DFT results

Pt(111) coating on SrO-terminated cubic perovskite-type SrTiO3(001) | r2SCAN+rVV10 (remark: this method failed a lab check: a work of adhesion's change between two substrates) | work of separation: 1.04 J/m² | work of adhesion (at most twice the metal's surface energy): 1.04 J/m² | contact angle: 120 degrees
PtCo4Fe3 (space group #123) | r2SCAN | interband ε2 (3 eV): 20 | interband ε2 (5 eV): 4.9
Hf4C2TeS (space group P-6m2) | r2SCAN | interband ε2 (3 eV): 9.1 | interband ε2 (5 eV): 9.0
SrTeO3 (space group P21/m) | diffusion Monte Carlo on cohesion (with LDA's fixed nodes, against r2SCAN) | correction by diffusion Monte Carlo to the cohesive energy: -0.14 eV per atom
Cu3Na2KP2 (space group #166) | Hartree-Fock | volume: 23.4 Å³/atom
BiK3S3 (space group #198) | r2SCAN+rVV10 | mean electron effective mass: 2.90 m_e
SnAuPd3 (space group #15) | OFR2 | density of states within about 0.2 eV of the Fermi level: 0.417 states/eV per atom
SnAgLa3S7 (space group #173) | r2SCAN | mean electron effective mass: 1.40 m_e